Simulation summary

[r2SCAN meta-GGA] RuRh3Pt4 (space group No. 12): electric field gradient (EFG) Vzz at ruthenium nuclei = -0.62 ×10²¹ V/m², abs(CQ) for Ru = 6.87 MHz, highest pure quadrupole resonance frequency of ruthenium = 2.06 MHz
[r2SCAN meta-GGA] Zr3RuO (space group No. 63): ρ = 7.73 g/cm^3, decomposition energy ΔEd (compound minus competing phases) = 50 meV atom⁻¹, cohesive energy per atom = 6.67 eV atom⁻¹, electronic DOS g(EF) = 0.49 per eV per atom
[r2SCAN+rVV10] Fm-3m KBr(100) on Fm-3m TmN(100), fit 2: work of separation = 0.321 J/m², shortest nearest-neighbor distance across the interface = 3.37 Å, interfacial dipole = -0.505 eV
[r2SCAN meta-GGA] Mg4ZnS2Se3 (space group No. 44), +1.5% biaxial strain in (001), no Poisson relaxation: total (electronic + ionic) dielectric constant = 7
[r2SCAN+rVV10 with HSE06 band edges] P-31m CaSb2O6(10-12) on Pna21 ZnGeN2(010): Ev(CaSb2O6) - Ev(ZnGeN2) = -2.80 eV, Ec(CaSb2O6) - Ec(ZnGeN2) = -1.26 eV
[HSE06+D3] GaAlSeS, sheet: lattice parameter a = 3.665 Å, average nearest-neighbor distance ⟨dNN⟩ = 2.386 Å, height difference Δz between the highest and lowest atoms = 4.686 Å
[r2SCAN meta-GGA] AuCu3 (space group No. 139): phonon-induced electrical resistivity parallel to the basal plane at room temperature = 2.781 μΩ-cm, phonon contribution to the c-axis resistivity at room temperature = 2.366 μΩ-cm, electron-phonon coupling constant λ = 0.155, mean free path of electrons at room temperature = 32.29 nm; vs measured: AuCu3 (Pm-3m): resistivity = 4 μΩ cm (atomically ordered); AuCu3 (Pm-3m): resistivity = 5.5 μΩ cm (equilibrium atomic order at 150 C; measurement temperature not clearly stated); AuCu3 (ordered, Pm-3m): electron–phonon coupling constant = 0.13 (4.2 K, ordered (annealed) alloy, point-contact lambda derived from spectra, point-contact spectroscopy)
[r2SCAN meta-GGA] beta-PrZnPO (space group No. 166), calculated at 300 K: phonon thermal conductivity (κph) = 9.8 W/(m·K), lattice contribution to thermal conductivity in the isotopically pure limit = 10 W/(m·K), κL at 100 nm grain size = 5.2 W/(m·K), thermal diffusivity of the lattice = 4.8 mm²/s, constant-volume heat capacity = 2.02 MJ/(m³ K), heat-capacity-weighted anharmonic linewidth-to-frequency ratio in percent = 1.8
[r2SCAN meta-GGA] HfTi2V (space group No. 123): interband ε2 averaged over 800–2500 nm = 35
[r2SCAN+rVV10] RbTlGa2Te3 (space group No. 10): V/N = 34 A^3/atom
[r2SCAN meta-GGA] ScHfZn4 (space group Pmmm): intraband plasma frequency = 4.70 eV, rms Fermi velocity ⟨v_F²⟩^(1/2) = 4.73 ×10⁵ m/s, resistivity–mean free path product (ρλ) = 11.3 ×10⁻¹⁶ Ω m², smallest intraband plasma frequency = 3.93 eV, max. plasma freq. = 5.90 eV, electrical resistivity times electron mean free path (ρ·λ) for transport along the best axis = 7.52 ×10⁻¹⁶ Ω m²
[r2SCAN+rVV10] Ca3Ag2Sn2As4 (space group P-3m1): ρ = 5.223 g/cm^3, average nearest-neighbor distance ⟨dNN⟩ = 2.791 Å, lattice parameter a = 4.328 Å, cell length c = 17.11 Å, avg. 1NN shell distance (As site) = 2.803 Å
[r2SCAN meta-GGA] Sr3Pd7Au2 (space group No. 166): Re εr at 633 nm wavelength = -4.1, imaginary part of the dielectric function at 633 nm = 21
[r2SCAN+rVV10] RbBeP (space group No. 12): formation energy per atom = -0.6 eV atom⁻¹
[r2SCAN+rVV10 with HSE06 band edges] film of SiO2 (001) [P4_12_12] on tetragonal TeO2 (100): Ev(SiO2) - Ev(TeO2) = -2.12 eV, Ec(SiO2) - Ec(TeO2) = 1.31 eV
[HSE06 hybrid DFT] Sc2O(TeO3)2 (space group No. 15): calculated minimum direct energy gap = 4.97 eV, calculated E_gap with SO coupling = 4.88 eV, calculated spin-orbit-corrected direct band-gap energy = 4.93 eV